First-principles data

Calculations on InB3As4 [Cm] with HISS yield a conventional cell volume (16 atoms) of 264.6 Å³.
With SevenNet-l3i5 (machine-learned potential), we obtain for MgV2O6 [P-31m] a conventional cell volume (Z = 1) of 96.11 Å³ and a volume per atom of 10.68 Å³.